Simulation summary

Si2H5O2Cl in P1 / r²SCAN+D4 / volume of the unit cell (10 atoms): 142.6 Å³ / volume per atom: 14.26 Å³
1T-HfSe2 in P-3m1 / PET-OMat-S+D3(BJ) (machine-learned potential) / cell volume: 72.81 Å³ / number of atoms in the cell: 3 / volume per atom: 24.27 Å³
ReTiSe4 in P2/m / rev-vdW-DF2 / unit cell volume: 122.4 Å³ / number of formula units Z: 1
CaAlO(BO3) in P-6 / DFT-r2SCAN / volume of the conventional unit cell: 73.57 Å³ / number of formula units Z: 1
Na4La3AcSe8 in R-3m / r²SCAN+rVV10 / unit cell volume (hexagonal axes): 1370 Å³ / number of atoms in the cell: 48
Rb4SeS5 in Pmc2_1 / r²SCAN+rVV10 / unit cell volume: 597.0 Å³ / number of formula units Z: 2
wurtzite cadmium sulphide / PET-OMAD-S (machine-learned potential) / conventional cell volume (Z = 2): 99.01 Å³
SnPb3S2Te2 in Cm / MACE-MPA-0 (machine-learned potential) / volume of the conventional unit cell: 497.5 Å³ / number of formula units Z: 2 / volume per atom: 31.09 Å³
silver selenide in I4/mmm / PET-OMat-S (machine-learned potential) / volume of the unit cell: 133.9 Å³ / number of atoms in the cell: 6
Mg2GeSiN4 in P21 / DFT-PBEsol / unit cell volume: 179.1 Å³ / number of formula units Z: 2 / volume per atom: 11.19 Å³
PbSiGe2 in P3m1 / DFT-PBEsol / unit cell volume: 313.1 Å³ / number of formula units Z: 3
Y2CsF7 in Cmmm / DFT-r2SCAN / unit cell volume (Z = 2): 354.4 Å³
Sr2InF7 in P21/c / DFT-r2SCAN / cell volume (40 atoms): 557.2 Å³
Y3Ga2InN6 in Cm / DFT-PBE / cell volume V (Z = 2): 316.1 Å³ / volume per atom: 13.17 Å³
alpha-GaLiGeO4 / DFT-r2SCAN / volume of the conventional unit cell (hexagonal axes): 1566 Å³ / number of formula units Z: 18
SnVTa in Imma / optPBE-vdW / volume of the conventional unit cell (12 atoms): 213.9 Å³ / volume per atom: 17.83 Å³